## AgLa2P2O (space group C2/m)
HSE06 results
theoretical energy band gap: 0.57 eV

## lead diselenide (space group Pa-3), n-type carriers
HSE06 with spin–orbit coupling results
Seebeck coefficient α for a doping density of 1e+18/cm³ at 600 K: -285 uV/K
Seebeck coefficient α for a doping density of 1e+19/cm³ at 600 K: -214 uV/K
Seebeck coefficient α for a doping density of 1e+20/cm³ at 600 K: -175 uV/K
Seebeck coefficient α for a doping density of 1e+21/cm³ at 600 K: -119 uV/K

## InAg2Ba2 (space group Immm)
PBEsol results
E_f: -0.34 eV atom⁻¹

## GaRu3Ge2 (space group P4/mmm)
r2SCAN results
phonon-limited resistivity at 300 K along the most conductive direction (r2SCAN): 6.78 micro-ohm cm

## Y2O5 (space group P1)
r²SCAN+rVV10 results
V/N: 12.7 Å^3/atom

## Pt5Pd4Mn4 (space group I4/m)
SCAN+rVV10 results
average DOS within approximately ±0.4 eV of the Fermi level: 0.655 states/eV per atom
spin polarisation of the electronic states near the Fermi level: 19.08 %
largest on-site spin moment: 4.025 μB

## AgBaTeF (space group P4/nmm)
r²SCAN+rVV10 results
valence-band hole effective mass within the ab plane: 0.46 m_e
hole mass parallel to the c-axis: 41 m_e

## Pt2Ca3Ge4 (space group C2/m)
r2SCAN results
C46: -7.1 GPa

## pavonite (Bi3AgS5), +1.5% biaxial strain in the (100) plane
r2SCAN results
electron band mass: 0.30 m_e

## BeGeN2 (space group Pna2_1)
r2SCAN results
average on-site force constant of Be: 212 N/m
average on-site force constant of Ge: 484 N/m
average on-site force constant of N: 356 N/m

## Nb2Ti3Si4 (space group P2_1/c)
r2SCAN results
average QTAIM charge of Ti: 1.20 e
average QTAIM charge of Nb: 0.94 e
average QTAIM charge of Si: -1.37 e

## Bi2CaBa3O9 (space group P-3m1)
r2SCAN results
electron occupation of the 2p subshell per oxygen atom: 5.2
occupied O 2p band center relative to the valence band maximum: -1.45 eV

## GaAl2P3O12 (space group C2)
r2SCAN results
powder d_eff: 0.41 pm/V
largest second-harmonic generation d coefficient for all-parallel polarisations: 0.64 pm/V
Miller's delta: 0.145 pm/V

## AgAlTe2 (space group I-42d), I on Te's site, in the growth that favours it most
r²SCAN+rVV10 with HSE06 band edges results
defect formation energy of the +1 charge state for EF at the valence band edge: 0.27 eV
defect formation energy of the 0 charge state for EF at the valence band edge: 1.84 eV
defect formation energy of the -1 charge state for EF at the valence band edge: 3.63 eV

## InPd6Y2 (space group P-3m1)
HSE06 results
average DOS within approximately ±0.4 eV of the Fermi level: 0.289 states/eV per atom

## AlCu (space group Pmma)
r2SCAN results
Cu–Al nearest-neighbor distance: 2.56 angstrom